First-principles data

We ran r2SCAN meta-GGA on tetragonal CuTiSc2 (P4/mmm, no. 123) and found that its E_f is -0.06 eV per atom. We ran MS2 on MgZnSe2 (Pmma) (remark: doubtful: it includes the strain energy of another functional's geometry) and found that its E_f is -0.91 eV per atom. We ran r2SCAN meta-GGA on La3Au3As4 (I-43d) and found that its E_f is -1.06 eV per atom. We ran r2SCAN meta-GGA on tetragonal TaMg4O5 (I4/m, no. 87) and found that its E_f is -2.34 eV per atom. We ran SevenNet-0 (machine-learned potential) on cubic ZnMg3O (Pm-3m, no. 221) and found that its E_f is -0.84 eV per atom. When monoclinic Zr4SrTe8 (C2/m, no. 12) is calculated with r²SCAN+rVV10, the E_f is -1.18 eV per atom. As measured, WOCl4 (I4) has a formation enthalpy of -671 kJ/mol (298 K). When tetragonal tungsten tetrachloride oxide (I4, no. 79) is calculated with HSEsol, the E_f is -1.24 eV per atom. We ran r2SCAN meta-GGA on orthorhombic Al2Sr3Si2 (Immm, no. 71) and found that its E_f is -0.48 eV per atom.